Calculated properties

| Crystal | Symmetry | Method | K0 [GPa] |
|---|---|---|---|
| Ca4LaYSe6 | C2/m | DFT (PBEsol) | 60 |